First-principles data

Calculations on ThOs$_{2}$Si$_{2}$ (I4/mmm) with DFT-r2SCAN yield a computed band gap with spin-orbit coupling of 0.00 eV.
Calculations on CrRh$_{6}$Ir$_{2}$ (C2/m) with DFT-r2SCAN yield a computed band gap with spin-orbit coupling of 0.00 eV.
With DFT-HSE06, we obtain for Ag$_{15}$Nb$_{2}$V$_{3}$S$_{20}$ (P$\bar{4}$2m) a computed band gap with spin-orbit coupling of 1.75 eV.
Calculations on La$_{2}$RhIrGe$_{2}$ (Pmc2$_{1}$) with DFT-r2SCAN yield a computed band gap with spin-orbit coupling of 0.00 eV.